Crystal  Space group  Method  Result
CaTe5Y4  I4/m, No. 87  r2SCAN+rVV10  avg. Bader charge (Ca) 1.39 e; avg. Bader charge (Y) 1.65 e; avg. Bader charge (Te) -1.59 e
double perovskite IrLa2MgO6  -  DFT-r2SCAN  avg. Bader charge (La) 2.15 e; avg. Bader charge (Mg) 1.76 e; avg. Bader charge (Ir) 1.70 e; avg. Bader charge (O) -1.29 e
Ir7Ru5  Cm, No. 8  DFT-r2SCAN  avg. Bader charge (Ru) 0.24 e; avg. Bader charge (Ir) -0.17 e
B6Co12Sc  R-3m, No. 166  DFT-r2SCAN  avg. Bader charge (Sc) 1.74 e; avg. Bader charge (Co) 0.03 e; avg. Bader charge (B) -0.36 e
Mg2O6VW  P2_1/c, No. 14  r2SCAN+U  avg. Bader charge (Mg) 1.77 e; avg. Bader charge (V) 1.95 e; avg. Bader charge (W) 2.86 e; avg. Bader charge (O) -1.39 e
La3RhIr  C2/m  DFT-r2SCAN  avg. Bader charge (La) 1.21 e; avg. Bader charge (Rh) -1.70 e; avg. Bader charge (Ir) -1.93 e
Bi4S7Sn  P2_1/m, No. 11  r2SCAN+rVV10  avg. Bader charge (Bi) 1.32 e; avg. Bader charge (Sn) 1.12 e; avg. Bader charge (S) -0.92 e
CrTa2O6  P42/mnm  r2SCAN+U  avg. Bader charge (Cr) 1.77 e; avg. Bader charge (Ta) 2.94 e; avg. Bader charge (O) -1.28 e
InLaY6  P4/mmm, No. 123  DFT-r2SCAN  avg. Bader charge (La) -0.31 e; avg. Bader charge (Y) 0.47 e; avg. Bader charge (In) -2.26 e
Bi3Cs2  Fmmm, No. 69  r2SCAN+rVV10  avg. Bader charge (Cs) 0.69 e; avg. Bader charge (Bi) -0.46 e
CaSnSe3  R-3  r2SCAN+rVV10  avg. Bader charge (Ca) 1.50 e; avg. Bader charge (Sn) 1.44 e; avg. Bader charge (Se) -0.98 e
MgPdAuZn  Pmmm  DFT-r2SCAN  avg. Bader charge (Mg) 1.62 e; avg. Bader charge (Pd) -0.83 e; avg. Bader charge (Au) -1.13 e; avg. Bader charge (Zn) 0.35 e
Rh2Al  Pnma  DFT-r2SCAN  avg. Bader charge (Rh) -1.03 e; avg. Bader charge (Al) 2.06 e
CuO24P6Sn2Ti3  P1, No. 1  r2SCAN+U  avg. Bader charge (Cu) 1.38 e; avg. Bader charge (Ti) 2.50 e; avg. Bader charge (Sn) 1.54 e; avg. Bader charge (P) 3.90 e; avg. Bader charge (O) -1.47 e
F6OsYb  Fm-3m, No. 225  DFT-r2SCAN  avg. Bader charge (Yb) 2.14 e; avg. Bader charge (Os) 2.14 e; avg. Bader charge (F) -0.71 e
N6ScTi3Zr2  C2/m, No. 12  DFT-r2SCAN  avg. Bader charge (Sc) 1.77 e; avg. Bader charge (Zr) 2.02 e; avg. Bader charge (Ti) 1.84 e; avg. Bader charge (N) -1.89 e
ScZr2  P6/mmm, No. 191  DFT-r2SCAN  avg. Bader charge (Sc) 1.32 e; avg. Bader charge (Zr) -0.66 e
AlSnY2  P2_1/m, No. 11  DFT-r2SCAN  avg. Bader charge (Y) 1.52 e; avg. Bader charge (Al) -0.89 e; avg. Bader charge (Sn) -2.15 e
Ba2I8Th  C2/m, No. 12  r2SCAN+rVV10  avg. Bader charge (Ba) 1.53 e; avg. Bader charge (Th) 2.25 e; avg. Bader charge (I) -0.66 e
CuF5Pd  P1, No. 1  r2SCAN+U+rVV10  avg. Bader charge (Cu) 1.45 e; avg. Bader charge (Pd) 1.63 e; avg. Bader charge (F) -0.62 e
HgTe2Y  P-1, No. 2  r2SCAN+rVV10  avg. Bader charge (Y) 1.86 e; avg. Bader charge (Hg) 0.17 e; avg. Bader charge (Te) -1.01 e
CsLiCl2  C2/c  r2SCAN+rVV10  avg. Bader charge (Cs) 0.87 e; avg. Bader charge (Li) 0.89 e; avg. Bader charge (Cl) -0.88 e
B2Co2Gd  I4/mmm, No. 139  DFT-r2SCAN  avg. Bader charge (Gd) 1.62 e; avg. Bader charge (Co) -0.20 e; avg. Bader charge (B) -0.61 e
RuPt2  Immm  DFT-r2SCAN  avg. Bader charge (Ru) 0.46 e; avg. Bader charge (Pt) -0.23 e
C28H20Cl8N4O10  P-1, No. 2  r2SCAN+rVV10  avg. Bader charge (C) 0.15 e; avg. Bader charge (H) 0.10 e; avg. Bader charge (O) -0.61 e; avg. Bader charge (N) 0.37 e; avg. Bader charge (Cl) -0.19 e
PdPt2Y3  Cmmm, No. 65  DFT-r2SCAN  avg. Bader charge (Y) 1.72 e; avg. Bader charge (Pd) -1.45 e; avg. Bader charge (Pt) -1.86 e
Mn3V5  P4/mmm, No. 123  DFT-r2SCAN  avg. Bader charge (V) 0.45 e; avg. Bader charge (Mn) -0.75 e
Fe3IrRh  Cmcm, No. 63  DFT-r2SCAN  avg. Bader charge (Fe) 0.52 e; avg. Bader charge (Rh) -0.53 e; avg. Bader charge (Ir) -1.03 e
SbSnTi6  Pm-3, No. 200  DFT-r2SCAN  avg. Bader charge (Ti) 0.60 e; avg. Bader charge (Sn) -1.78 e; avg. Bader charge (Sb) -1.80 e
BiPd9Sc2  P4/mmm, No. 123  DFT-r2SCAN  avg. Bader charge (Sc) 1.67 e; avg. Bader charge (Pd) -0.45 e; avg. Bader charge (Bi) 0.71 e
Ce2HfN6Np  P2_1/c, No. 14  DFT-r2SCAN  avg. Bader charge (Ce) 2.08 e; avg. Bader charge (Np) 2.35 e; avg. Bader charge (Hf) 2.43 e; avg. Bader charge (N) -1.49 e
Lu2O4Sr  Fd-3m, No. 227  DFT-r2SCAN  avg. Bader charge (Sr) 1.59 e; avg. Bader charge (Lu) 2.16 e; avg. Bader charge (O) -1.48 e